Computed values

U$_2$Ni$_3$PtSi$_4$ [P-4m2, No. 115]; DFT (r2SCAN); formation energy per atom -0.77 eV/atom
Hf$_2$Nb$_7$C$_6$ [P1, No. 1]; r²SCAN+SOC (remark: doubtful: it includes the strain energy of another functional's geometry); formation energy per atom -0.77 eV/atom
Mo2Re2S7Se [P3m1]; rVV10; formation energy per atom -0.61 eV/atom
Mg5B6O2 [R-3m]; DFT (r2SCAN); formation energy per atom -1.01 eV/atom
calcium carbide (CaC$_2$) [P-1, No. 2], P-1 starting geometry (form 2); DFT-PBEsol; formation energy per atom 0.07 eV/atom; vs experimental value: CaC2 (C11, I4/mmm): formation enthalpy -59.8 kJ/mol (298 K)
Sn6Ge7Pb3 [Pm]; TPSS (remark: doubtful: it includes the strain energy of another functional's geometry); formation energy per atom 0.18 eV/atom
YSc2In3Te6 [C2/m]; MACE-MPA-0 (machine-learned potential); formation energy per atom -0.92 eV/atom
K$_2$BeSnCl$_6$ [R3, No. 146]; r²SCAN+rVV10; formation energy per atom -1.76 eV/atom
Sc$_4$As$_3$Se [Pm-3m, No. 221]; PET-OMAD-S (machine-learned potential); formation energy per atom -1.53 eV/atom
LaYCrO$_6$ [P4/nmm, No. 129]; DFT (r2SCAN); formation energy per atom -2.81 eV/atom
Pt$_3$PdNi$_4$ [Pmm2, No. 25]; PET-OMat-S (machine-learned potential); formation energy per atom -0.03 eV/atom
FeRuPt [I4mm, No. 107]; DFT (LDA) (remark: not the ground state; doubtful: it includes the strain energy of another functional's geometry); formation energy per atom -0.01 eV/atom
CaPt$_2$GaSi [I4mm, No. 107]; hybrid DFT (HSE06); formation energy per atom -0.95 eV/atom
Ni$_8$AuInSn$_2$ [P3m1, No. 156]; TM (remark: doubtful: it includes the strain energy of another functional's geometry); formation energy per atom -0.11 eV/atom
EuPtGe$_3$ [I4mm, No. 107]; DFT (r2SCAN); formation energy per atom -0.69 eV/atom
La$_3$MoO$_7$ [P2$_1$2$_1$2$_1$, No. 19]; r²SCAN+U; formation energy per atom -3.32 eV/atom
Ag$_2$LiSbTe$_4$ [I-42m, No. 121]; hybrid DFT (HSE06); formation energy per atom -0.29 eV/atom
ordered Zr$_{0.5}$Ti$_{0.5}$SnSSe$_3$ [Cm, No. 8]; PET-MAD-S 1.6+D3(BJ) (machine-learned potential); formation energy per atom -0.98 eV/atom
CaCd2ZnTe4 [R3m]; DFT (r2SCAN); formation energy per atom -0.79 eV/atom
Li$_2$MgI$_2$Br$_2$ [Cmmm, No. 65]; r²SCAN+rVV10; formation energy per atom -1.50 eV/atom
Sr2Fe2Ge2C [C2/m]; DFT (r2SCAN); formation energy per atom -0.26 eV/atom
Cs$_2$Zr$_9$C$_9$ [P4/nmm, No. 129], ISPIN = 1; r²SCAN+rVV10; formation energy per atom -0.83 eV/atom
Mg$_2$NiCu [P4/mmm, No. 123]; DFT (r2SCAN); formation energy per atom -0.07 eV/atom
Hf2TcAl [Fm-3m]; DFT (r2SCAN); formation energy per atom -0.46 eV/atom
Li2YAlSe2S2 [C2]; DFT (r2SCAN); formation energy per atom -1.59 eV/atom
Co$_3$CuGa$_4$ [P4/mmm, No. 123]; DFT (r2SCAN); formation energy per atom -0.14 eV/atom
Ti$_2$Ge [I4/mcm, No. 140]; PET-OMat-S (machine-learned potential); formation energy per atom -0.56 eV/atom
Sc$_2$NaInSe$_4$ [P2/m, No. 10]; DFT (LDA); formation energy per atom -1.40 eV/atom
Ho$_4$S$_3$ [R-3m, No. 166]; DFT (r2SCAN); formation energy per atom -1.91 eV/atom
Mg4YPt5 [P4/mmm]; mBEEF (remark: doubtful: it includes the strain energy of another functional's geometry); formation energy per atom -0.98 eV/atom
LiRhI4 [C2/m]; r²SCAN+rVV10; formation energy per atom -0.66 eV/atom
La$_4$GeTe$_3$ [Cmmm, No. 65]; r²SCAN+rVV10; formation energy per atom -1.71 eV/atom